Computed values

r²SCAN predicts that Ta4V2C3As3 (C2/c) (remark: metallic, and in good metals electrons carry most of the heat) has a bulk over shear modulus of 1.66, a longitudinal sound speed of 5.84 km/s, a transverse sound speed of 3.38 km/s, a mean sound speed of 3.75 km/s, a Debye temperature of 469 K and a minimum lattice thermal conductivity of 1.2 W/(m K). r²SCAN predicts that AuAs3 (Pmm2) has a resistivity times mean free path along worst axis of 14.1 ×10⁻¹⁶ Ω m². r²SCAN gives monoclinic Pb2TmSbO6 (C2/m, No. 12) a field gradient Vzz (Pb) of -5.87 ×10²¹ V/m² and a field gradient's asymmetry (Pb) of 0.52. HSE06 gives Hg$_{3}$KCs$_{4}$F$_{12}$ (#229) a computed band gap of 0.0 eV. r²SCAN gives interstitial H next to interstitial H in hexagonal La2O3 (P-3m1) a transition level above valence band (+2/0) of 2.26 eV and a transition level above valence band (0/-2) of 2.95 eV. r²SCAN predicts that the (001) face of In$_{2}$PdCa (#63) (In termination above CaPd) has a work function of 4.2 eV. r2SCAN+rVV10 predicts that CuRbCsAs (#40) has a mean Bader charge (Cs) of 0.67 e, a mean Bader charge (Rb) of 0.73 e, a mean Bader charge (Cu) of -0.14 e and a mean Bader charge (As) of -1.25 e. r2SCAN+U gives TiCrO$_{3}$ (#1) an elastic constant (C11) of 322 GPa, an elastic constant (C12) of 144 GPa, an elastic constant (C13) of 156 GPa, an elastic constant (C22) of 364 GPa, an elastic constant (C23) of 165 GPa and an elastic constant (C33) of 318 GPa. r2SCAN+rVV10 predicts that Na$_{2}$Rb$_{3}$CsI$_{6}$ (#12) has an energy above hull of 46 meV/atom, a cohesive energy of 2.79 eV/atom, a density of 3.71 g/cm³ and a formation energy with spin-orbit coupling of -1.587 eV/atom. MACE-MPA-0 (machine-learned potential) gives La6As2SbP3 (C2/m) an elastic Debye temperature of 290.2 K. r2SCAN+rVV10 gives Ag$_{2}$NaPSe$_{4}$ (#121) a field gradient Vzz (P) of 0.72 ×10²¹ V/m², a field gradient's asymmetry (P) of 0.00, a field gradient Vzz (Se) of 44.3 ×10²¹ V/m² and a field gradient's asymmetry (Se) of 0.36. HSE06 predicts that Co$_\text{i}$ in a-N-Si (42.9 at.% Si, balance N) (arithmetic mean over sites) (remark: this method missed its lab check in oxides; a learned potential made the glass; only 1 of 6 sites gave a value) has a vertical level above valence band (charge +3 to +2) of 0.25 eV, a vertical level below conduction band (charge +3 to +2) of 4.22 eV, a vertical level above valence band (charge +1 to 0) of 2.84 eV and a vertical level below conduction band (charge +1 to 0) of 1.35 eV. r2SCAN with HSE06 band edges gives Mo$_\text{As}$ in SrZr$_{4}$As$_{6}$O$_{24}$ (#148) (growth conditions giving the lowest defect formation energy) (remark: further charges may be stable) a formation energy with Fermi level at valence band top (charge +1) of -2.84 eV, a formation energy with Fermi level at valence band top (charge 0) of 1.53 eV and a formation energy with Fermi level at valence band top (charge -1) of 5.21 eV. r2SCAN+rVV10 predicts that Zr2TeS3 (C2/m) (remark: without LO-TO splitting) has a top optical phonon of 327 cm⁻¹. r²SCAN predicts that In$_{4}$Rh$_{5}$Fe (#123) has a resistivity times mean free path along worst axis of 35.4 ×10⁻¹⁶ Ω m². In the lab, Co0.25Ni0.75 (alloy, fcc, Fm-3m) shows a saturation moment per atom of 0.876 μB (298 K). r²SCAN gives Ni$_{3}$Co (#139) a magnetisation of 1.10 T and a spin polarisation at Fermi level of -76 %.